Simulation summary

formula	symmetry	theory	total spin moment [μB/formula unit]
ZrTiSi	P-62m	PBE	0.00